Calculated properties

[r²SCAN] ZrTiN2 (C2/m), -4.5% uniaxial strain along [100]: longest center-to-vertex distance in the Ti coordination polyhedron = 2.285 Å, mean strain normal to the load axis = 1.294 %